Calculated properties

With r²SCAN+rVV10, we obtain for Pu2InLiCl8 in P2/m, No. 10 a magnetic moment of 0.00 μB/atom.

Calculations on La3GaO6 in Cmc21 with r2SCAN (remark: signs depend on the cell's orientation) yield a piezoelectric strain coefficient (d15) of 4.9 pC/N, a piezoelectric strain coefficient (d24) of 2.0 pC/N, a piezoelectric strain coefficient (d31) of -0.7 pC/N, a piezoelectric strain coefficient (d32) of -2.1 pC/N and a piezoelectric strain coefficient (d33) of 0.9 pC/N.

With r²SCAN+U, we obtain for Mn4Y3CaO12 in Pm, No. 6 (at 600 K) a median free path (heat carriers) of 9.7 nm, a median speed (heat carriers) of 3.4 km/s and a median lifetime (heat carriers) of 2.5 ps.

With r2SCAN, we obtain for YAu3 in Pmmn a magnetic moment of 0.00 μB/atom.

With r²SCAN+rVV10, we obtain for BiZrCa in I4/mmm, No. 139 a formation energy of -0.68 eV/atom.

With r2SCAN, we obtain for La2SrTeO7 in P21/c, No. 14 a field gradient Vzz (Sr) of 6.80 ×10²¹ V/m², a field gradient's asymmetry (Sr) of 0.93, a quadrupole coupling size (Sr) of 50.1 MHz, a highest NQR line (Sr) of 7.74 MHz, a field gradient Vzz (Te) of -3.72 ×10²¹ V/m² and a field gradient's asymmetry (Te) of 0.40.

With r²SCAN+rVV10, we obtain for Sn-119 Mossbauer data on BiSn3As4 in Cmmm, No. 65 a mean isomer shift against CaSnO3 or SnO2 of 2.52 mm/s.

With r²SCAN+U+rVV10, we obtain for Cu2PbO3 in Pmmn, No. 59 a shear modulus of 27 GPa and a Young's modulus of 70 GPa.

With r2SCAN, we obtain for the (101) surface of CaCrO4 in I41/amd (ending in O over Cr, O and 2 O, from the bulk band edges) a surface ionization energy of 9.17 eV.

Calculations on ZrTi2Pd3Zn6 in Imm2 with r2SCAN yield a volume of 15.0 Å³/atom.

Calculations on Fm-3m NbC(100) on P212121 Ag2GeO3(001) with r²SCAN+rVV10 with HSE06 band edges (remark: this method failed a lab check: a barrier's change between two metals on one substrate) yield an electron barrier of -0.02 eV and a hole barrier of 1.26 eV.

Calculations on ReCaRa2O6 in Fm-3m, No. 225 with r2SCAN yield a unscreened plasma energy of free electrons of 1.29 eV, a lowest plasmon of 0.93 eV, a width of clear window above plasmon of 2.23 eV, a sunlight absorbed by an opaque piece of 81 %, a daylight through a 10 nm film of 95 % and a mean interband ε2 from 800 to 2500 nm of 0.24.

With r2SCAN, we obtain for RhZn in Pm-3m a volume of 13.3 Å³/atom.

With HISS, we obtain for Cd substituting for Al (12-fold site) in YRhAl5 in P4/mmm (2.5% Cd) (remark: doubtful: the k-mesh, or the interpolation on it, may be too coarse) a density of states within about 0.4 eV of the Fermi level of 0.197 states/eV per atom.

With r2SCAN, we obtain for Ir-193 Mossbauer data on Ir2Rh6Ni in P-1, No. 2 an isomer shift against Ir metal (Ir) of 0.69 mm/s.

Calculations on calcium metaborate dihydrate in C2/c, No. 15 with r2SCAN yield a bulk modulus of 77 GPa.